Simulation summary

[PET-OMat-S (machine-learned potential)] TaAu [P4/nmm]: unit cell volume (Z = 2) = 71.44 Å³
[DFT (r2SCAN)] Ni2BeSi2 [P-3m1, no. 164]: unit cell volume (Z = 1) = 56.00 Å³
[DFT (r2SCAN)] MgCd2Ga [Cmcm, no. 63] (remark: doubtful: it relaxed to a cell whose proportions differ from the given one's by over 8%): unit cell volume = 328.5 Å³, number of atoms in the cell = 16
[DFT (r2SCAN)] Be2CuAlTe4 [I-42m, no. 121]: unit cell volume (Z = 2) = 400.1 Å³